Simulation summary

DFT (r2SCAN) run on Rb4Sn9 (#107) finished: energy above the lowest-energy combination of other phases = -5 meV per atom